DFT results

crystal, space group, case, functional, remark, result
rock-salt barium monoselenide, -, -3% uniaxial strain along [111], rev-vdW-DF2, -, strain-induced change in total energy 4.300 meV per atom; axial stress under uniaxial loading (tensile positive) -1.192 GPa
LiAsTe₂, "R3̄m, #166", -, r²SCAN+rVV10, -, wavenumber of the lowest optical phonon at the Γ point -22 1/cm; maximum phonon frequency ω_max at Γ (with NAC) 299 1/cm
ThCoIn₅ intermetallic, "P4/mmm, #123", -, r2SCAN meta-GGA, -, magnetization M 0.0 Bohr magnetons per atom
ordered CuIn₀.₅Ga₀.₅O₂, "P6̄m2, #187", 2 + 2 superlattice, RPBE+D3, doubtful: it includes the strain energy of another functional's geometry, heat of formation -1.1 eV/atom